compound, symmetry, theory, result
tetragonal Sr2NiRh4As3, "P-4m2, tetragonal", r2SCAN meta-GGA, mean Sr Bader volume 16.9 Å^3; mean Ni Bader volume 13.8 Å^3; mean Rh Bader volume 19.3 Å^3; mean As Bader volume 18.8 Å^3
tetragonal SrCu2Ge2, "I4/mmm, tetragonal", r2SCAN meta-GGA, mean Sr Bader volume 17.9 Å^3; mean Cu Bader volume 15.5 Å^3; mean Ge Bader volume 21.6 Å^3
orthorhombic BaCe2NpN5, "Immm, orthorhombic", r2SCAN meta-GGA, mean Ba Bader volume 25.2 Å^3; mean Ce Bader volume 18.1 Å^3; mean Np Bader volume 14.3 Å^3; mean N Bader volume 15.0 Å^3
LaBi5O9, Cm, r2SCAN meta-GGA, mean La Bader volume 18.1 Å^3; mean Bi Bader volume 21.2 Å^3; mean O Bader volume 14.7 Å^3
orthorhombic SrY2S4, "Cmcm, orthorhombic", r2SCAN+rVV10, mean Sr Bader volume 18.7 Å^3; mean Y Bader volume 14.4 Å^3; mean S Bader volume 31.0 Å^3
trigonal Pd2Ga3, "P-3m1, trigonal", r2SCAN meta-GGA, mean Pd Bader volume 18.3 Å^3; mean Ga Bader volume 14.8 Å^3
RbTl2WF6, C2/m, r2SCAN+U, mean Rb Bader volume 25.3 Å^3; mean Tl Bader volume 31.0 Å^3; mean W Bader volume 13.8 Å^3; mean F Bader volume 15.6 Å^3
C11H12Cl2, P-1, r2SCAN+rVV10, mean C Bader volume 9.9 Å^3; mean H Bader volume 6.5 Å^3; mean Cl Bader volume 28.4 Å^3
monoclinic Ti2Pt4Cu3, "C2/m, monoclinic", r2SCAN meta-GGA, mean Ti Bader volume 8.9 Å^3; mean Pt Bader volume 18.5 Å^3; mean Cu Bader volume 11.4 Å^3
tetragonal CaLa2SnO, "P4/mmm, tetragonal", r2SCAN+rVV10, mean Ca Bader volume 14.7 Å^3; mean La Bader volume 25.0 Å^3; mean Sn Bader volume 45.2 Å^3; mean O Bader volume 13.4 Å^3
Ba2MnTaO6, I4/mmm, r2SCAN+U, mean Ba Bader volume 21.0 Å^3; mean Mn Bader volume 8.1 Å^3; mean Ta Bader volume 8.9 Å^3; mean O Bader volume 12.6 Å^3
monoclinic Tc2O3Cl4, "C2/m, monoclinic", r2SCAN+rVV10, mean Tc Bader volume 10.7 Å^3; mean O Bader volume 13.3 Å^3; mean Cl Bader volume 29.5 Å^3
cubic Sc6Ru7Al16, "Fm-3m, cubic", r2SCAN meta-GGA, mean Sc Bader volume 12.8 Å^3; mean Ru Bader volume 35.0 Å^3; mean Al Bader volume 9.1 Å^3
La2Ni2Zn15, R-3m, r2SCAN meta-GGA, mean La Bader volume 22.1 Å^3; mean Ni Bader volume 14.5 Å^3; mean Zn Bader volume 15.2 Å^3
hexagonal Sr3Ga2Al4, "P-6m2, hexagonal", r2SCAN meta-GGA, mean Sr Bader volume 21.3 Å^3; mean Ga Bader volume 33.8 Å^3; mean Al Bader volume 28.5 Å^3
trigonal SrCaIrO6, "P-31c, trigonal", r2SCAN meta-GGA, mean Sr Bader volume 17.8 Å^3; mean Ca Bader volume 11.9 Å^3; mean Ir Bader volume 9.7 Å^3; mean O Bader volume 16.0 Å^3